First-principles data

Zr<sub>2</sub>CoGa<sub>3</sub> (space group Cm) was studied in DFT (r2SCAN), where its heat of formation equals -0.55 eV atom⁻¹.
VW (space group Fd-3m) was studied in OFR2, where its heat of formation equals -0.09 eV atom⁻¹.
La<sub>4</sub>IrAsTe<sub>2</sub> (space group P2/m) was studied in r2SCAN+rVV10, where its heat of formation equals -1.57 eV atom⁻¹.
Ba2ScCrN4 (space group P-1) was studied in DFT (r2SCAN), where its heat of formation equals -1.11 eV atom⁻¹.
Within r2SCAN+rVV10, corrected for spin-orbit coupling, alpha-K<sub>2</sub>Hg<sub>3</sub>Sn<sub>2</sub>S<sub>8</sub> is found to have a heat of formation of -0.66 eV atom⁻¹.
Within vdW-DF-C09, Sr<sub>2</sub>LaFeRu<sub>2</sub>O<sub>9</sub> (space group P-3m1) (remark: doubtful: it includes the strain energy of another functional's geometry) is found to have a heat of formation of -2.41 eV atom⁻¹.
Ga<sub>3</sub>O<sub>3</sub>(BO<sub>3</sub>) (space group P6<sub>3</sub>/m) was studied in DFT (r2SCAN), where its heat of formation equals -2.16 eV atom⁻¹.
Within DFT (r2SCAN), URhIn<sub>5</sub> (space group P4/mmm) is found to have a heat of formation of -0.42 eV atom⁻¹.
C<sub>12</sub>H<sub>14</sub>CaN<sub>4</sub>O<sub>8</sub> (space group C2/c) was studied in r2SCAN+rVV10, where its heat of formation equals -0.40 eV atom⁻¹.
Within r2SCAN+rVV10, Ba<sub>4</sub>HfBi<sub>4</sub> (space group P-43n) is found to have a heat of formation of -1.00 eV atom⁻¹.
LaZnPO (space group P4/nmm) was studied in DFT (r2SCAN), where its heat of formation equals -2.09 eV atom⁻¹.
Within SevenNet-0 (machine-learned potential), TaRuCu<sub>4</sub> (space group F-43m) is found to have a heat of formation of 0.04 eV atom⁻¹.
IrCo<sub>2</sub>Pt (space group R-3m) was studied in DFT (r2SCAN), where its heat of formation equals -0.01 eV atom⁻¹.
Ba2PdSe (space group R-3m) was studied in DFT (r2SCAN), where its heat of formation equals -1.39 eV atom⁻¹.
NbWCN (space group I4<sub>1</sub>md) was studied in r2SCAN+SOC, where its heat of formation equals -0.36 eV atom⁻¹.
Within r2SCAN+rVV10, rock-salt CaPo is found to have a heat of formation of -1.63 eV atom⁻¹.
Within DFT (PBEsol), MgCd<sub>2</sub>ZnSTe<sub>3</sub> (space group Amm2) is found to have a heat of formation of -0.50 eV atom⁻¹.
Within DFT (r2SCAN), TiRuP (space group P-62m) is found to have a heat of formation of -1.10 eV atom⁻¹.
Ti<sub>17</sub>O<sub>24</sub>N<sub>6</sub> (space group C2) was studied in r2SCAN+U, where its heat of formation equals -2.87 eV atom⁻¹.
Within DFT (r2SCAN), Y6GaSb2 (space group P-62m) is found to have a heat of formation of -0.82 eV atom⁻¹.
Nb<sub>2</sub>MnFe<sub>3</sub> (space group P6<sub>3</sub>/mmc) was studied in DFT (r2SCAN), where its heat of formation equals -0.03 eV atom⁻¹.
Nb<sub>3</sub>SeS<sub>8</sub> (space group C2/m) was studied in rSCAN (remark: doubtful: it includes the strain energy of another functional's geometry), where its heat of formation equals -0.73 eV atom⁻¹.
Within DFT (r2SCAN), Sr<sub>2</sub>Ni<sub>2</sub>Zn<sub>3</sub> (space group C2/m) is found to have a heat of formation of -0.20 eV atom⁻¹.
Within LAK, MgZrIrIn (space group F-43m) is found to have a heat of formation of -0.60 eV atom⁻¹.